[r²SCAN+rVV10] potassium arsenide KAs (space group No. 19): conventional cell volume = 487.7 Å³, number of formula units Z = 8
[r²SCAN+U+rVV10] potassium cobalt bromide K3Co2Br8 (space group No. 166): unit-cell volume (hexagonal axes, Z = 3) = 1248 Å³